MgNi4O8 (R-3m), gap: HSE06, wavelength: 589, thickness: 500 / r²SCAN+U / theoretical Kane energy at the minimum direct band gap: 0.00 eV
Ge2SeS2 (Cc), gap: HSE06, wavelength: 589, thickness: 500 / r²SCAN+rVV10 / theoretical Kane energy at the minimum direct band gap: 0.03 eV
Ca3PbS4 (Pmmm), gap: HSE06, wavelength: 589, thickness: 500 / r2SCAN / theoretical Kane energy at the minimum direct band gap: 4.93 eV
MnFe2CrO6 (P1) / r²SCAN+U / theoretical Kane energy at the minimum direct band gap: 0.06 eV / theoretical absorption onset relative to the band gap: 0.24 eV / birefringence (λ = 589 nm): 0.222 / n at 589 nm: 2.43
Na2BaNb4O8 (P63/mmc) / r²SCAN+rVV10 / theoretical Kane energy at the minimum direct band gap: 0.03 eV